r2SCAN+D4 run on rhombohedral LuFe2O4 (space group R-3m) finished: Fe spin magnetic moment m_s = 3.54 Bohr magnetons